Simulation summary

At the DFT-HSE06 level, orthorhombic CuSrRbC4 in Pmm2 shows a net moment of 0.00 μB/formula unit. According to DFT-r2SCAN, rhombohedral CaAl2O7B2 in R-3c has a magnetic moment of 0.00 μB/formula unit. At the PBE+U level, Li4CrNi3O8 in R-3m (remark: another spin order may be lower) shows a net moment of 6.00 μB per formula unit. At the r2SCAN+rVV10 level, monoclinic MnCo2Te3 in P21/m shows a net magnetic moment per formula unit of 0.00 μB.